Simulation summary

1. LaZn2Ga3 [P6/mmm]: DFT-PBEsol volume of the conventional unit cell 110.8 Å³, number of atoms in the cell 6
2. CoAgP4 [P21/c]: SevenNet-l3i5 (machine-learned potential) volume of the conventional unit cell (Z = 2) 188.0 Å³
3. TaRuN [P4/nmm]: PET-OMat-S (machine-learned potential) volume of the conventional unit cell 73.08 Å³, number of formula units Z 2, volume per atom 12.18 Å³
4. SiGe [P63/mmc]: DFT (LDA) volume of the conventional unit cell 68.92 Å³, number of formula units Z 2, volume per atom 17.23 Å³
5. Y2Fe17B3 [R-3m]: DFT-PBE volume of the conventional unit cell (hexagonal axes, 66 atoms) 819.7 Å³
6. wurtzite aluminum arsenide: MACE-MPA-0 (machine-learned potential) volume of the conventional unit cell 94.04 Å³, number of atoms in the cell 4, volume per atom 23.51 Å³
7. CoGa3 [P4/mmm]: DFT-PBEsol volume of the conventional unit cell 57.76 Å³, number of atoms in the cell 4
8. La2GaAl2Pb [P-6m2]: DFT-r2SCAN volume of the conventional unit cell (Z = 1) 157.3 Å³